First-principles data

Q: What does r2SCAN+rVV10 give for Sr2CeNpP4 (No. 10)?
A: The electron DOS effective mass is 14 m_e, the effective density of states in the conduction band at 300 K is 1.3e+21 per cm³, the energy separation to the next conduction band of the same spin is 0.00 eV, the effective hole mass is 1.1 m_e, the effective hole mass for density of states calculations is 1.2 m_e and the NV (300 K) is 3.2e+19 per cm³.